Within rev-vdW-DF2, PbGa8O12F4 in C2/m, #12 is found to have a unit cell volume of 581.0 Å³ and a number of atoms in the cell of 50.